DFT results

compound & symmetry & case & theory & result & measured \\
\hline
Y$_{12}$Cu$_6$Ga & Im$\bar{3}$, No. 204 & - & r²SCAN & unscreened Drude plasma frequency ħω_p 1.54 eV; lowest plasmon frequency 6.84 eV; LSPR quality factor −ε′/ε″ (λ = 633 nm) 0.14; solar energy absorption of an opaque layer 43 %; T$_{vis}$ of a 10 nm film 30 %; average imaginary part of the interband relative permittivity (800–2500 nm) 42 & - \\
LiScMg2Cr4Si4 & Pm & - & r2SCAN+DMFT at 600 K with a fixed double counting & spectral weight on magnetic ions normalised to the total at the poorer edge of the DMFT energy gap, assigned 0 if there is no gap or a broad band sets it 0.00 % & - \\
Sc2Fe3Al & P63/mmc & (10-10) surface & r²SCAN & workfunction 3.6 eV & - \\
Ni$_2$Cu$_7$ & P$\bar{3}$1m, No. 162 & - & r²SCAN & ΔH$_f$ 0.0 eV/atom & - \\
AuSn$_2$ & Pnnm, No. 58 & - & WC & calculated bandgap energy 0.0 eV & AuSn2 (Pbca): band gap 0 eV (a metal, no gap) \\
Ni$_3$RhIr & P$\bar{1}$, No. 2 & - & r²SCAN & plasma energy 4.60 eV; Fermi-surface rms average of v$_F$ 3.14 ×10⁵ m/s; electrical resistivity times electron MFP 8.33 ×10⁻¹⁶ Ω m²; smallest principal plasma frequency 4.07 eV; ω$_p$,max 5.35 eV; electrical resistivity times electron mean free path (ρ·λ) for transport along the best axis 6.65 ×10⁻¹⁶ Ω m² & - \\
AcPtAl4Si2 & P4/mmm & - & r²SCAN & η of the EFG at Si 0.00 & - \\
PtNi$_4$ & I4/m, No. 87 & +1.6% (001) biaxial strain & MS2 & density of states N(E) averaged over approximately E$_F$ ± 0.2 eV 1.044 states/eV per atom; spin polarization near the Fermi level -68.73 %; max. atomic spin moment m$_s$ 0.899 μB & - \\
perovskite Ti$_3$AlC & - & Ga substituting for Ti (Ga$_{\mathrm{Ti}}$), 1/24 substitution & r²SCAN & energy of substitution 2.0 eV & - \\
BaSr$_2$F$_7$ & C2/m, No. 12 & - & HSE & magnitude of the largest F magnetic moment within atomic spheres 0.62 μB & - \\
Sc$_6$Cu$_5$Zn & Cmmm, No. 65 & - & r2SCAN+D3(BJ) & density of states N(E) averaged over approximately E$_F$ ± 0.4 eV 0.697 states/eV per atom & - \\
Rb3Y2ScSe6 & C2/m & - & r2SCAN+rVV10 & energy offset between the first and second valence bands 0.00 eV & - \\
Zn7Mo6O24 & P-1 & - & HSE & calculated bandgap energy 1.7 eV & - \\
Ag$_3$(PF$_6$)F$_2$ & C222, No. 21 & - & r2SCAN+rVV10 shifted to the HSE06 gap & refractive index along the a axis at 589 nm 1.60; b-axis refractive index at 589 nm 1.60; refractive index n$_c$ at 589 nm 1.61 & - \\
Mn$_3$Cr$_2$Ti(PO$_4$)$_6$ & P1, No. 1 & - & r2SCAN+U & effective mass of holes at an angle of 7° to [1$\bar{1}$$\bar{1}$] 31 m0 & - \\
La$_2$AsS & P4/mmm, No. 123 & - & r2SCAN+rVV10 & stiffness matrix element C$_{11}$ 136 GPa; stiffness matrix element C$_{12}$ 75.8 GPa; stiffness matrix element C$_{13}$ 24.0 GPa; stiffness matrix element C$_{33}$ 194 GPa; stiffness matrix element C$_{44}$ 30.1 GPa; stiffness matrix element C$_{66}$ 82.0 GPa & - \\
Pt$_3$Cd & P$\bar{6}$m2, No. 187 & - & PBEsol+SOC & calculated bandgap energy 0.0 eV & - \\
Pt$_4$CuAl$_3$ & P4/mmm, No. 123 & - & TM & density of states N(E) averaged over approximately E$_F$ ± 0.2 eV 0.267 states/eV per atom & - \\
BaY4S6 & Cmcm & (130) surface, ending in Ba (out of BaS) over S (out of BaS) and 2 S & r²SCAN & workfunction 2.4 eV & - \\
RbTl2ZnCl5 & I4/mcm & - & r2SCAN+rVV10 shifted to the HSE06 gap & n$_{⊥c}$ (λ = 589 nm) 2.00; refractive index n$_c$ at 589 nm 1.95 & - \\
NbFeSi & Pnma & - & r²SCAN & ρλ along the worst axis 21.8 ×10⁻¹⁶ Ω m² & - \\
TiSnO3 & P21/m & F on O's site, site 2e at 0.81 0.25 0.33, in the growth that favours it most & r2SCAN+rVV10 with HSE06 band edges & formation energy with the Fermi level at midgap 0.17 eV & - \\
zinc-blende GaSb & F-43m & Be on Ga's site & HSE & magnetic moment (q = -1) 0 μB & - \\
YFeO3 & P63cm & - & r²SCAN & average spin moment per Fe atom including induced moments 4.75 μB & - \\
P-62m Yb3Si5(10-10) on P63mc CdS(10-10) & - & - & r2SCAN+rVV10 & shortest film–substrate distance 2.65 Å; interface dipole -1.96 eV & - \\
In$_6$WO$_{12}$ (0001)/WSe$_2$ (0001) stack & - & - & r2SCAN+rVV10 with HSE06 band edges & ΔE$_v$ (In$_6$WO$_{12}$ relative to WSe$_2$) -2.33 eV; ΔE$_c$ (In$_6$WO$_{12}$ relative to WSe$_2$) -0.0217 eV & - \\
CePt$_2$Zn & P6$_3$/mmc, No. 194 & - & r²SCAN & calculated bandgap energy 0.0 eV & - \\
HfRuFeSi & Imm2, No. 44 & - & GGA-PBEsol & max. Γ phonon freq. (computed cell) 318.3 cm-1 & - \\
MoRh7 & P-6m2 & - & r²SCAN & ΔH$_f$ -0.1 eV/atom & - \\
RbBrF2 & P63/mmc & +2% biaxial strain in the (0001) plane & r²SCAN & average volume per atom 27 Å³/atom & - \\
Gd$_2$PtAl$_4$Ge$_2$ & I4/mmm, No. 139 & recoil-free γ-ray resonance absorption by gadolinium-155 & r²SCAN & isomer shift δ at the Gd site referred to a source embedded in SmPd$_3$ 0.57 mm/s; Gd quadrupole coupling constant 1.24 mm/s; principal component of the electric field gradient at the gadolinium site 2.83 ×10²¹ V/m²; η of the EFG at Gd 0.07 & - \\
V$_3$Ir/BeTe (001) contact & - & - & r²SCAN & interfacial energy per unit area (γ$_{int}$) 1.78 J/m^2 & - \\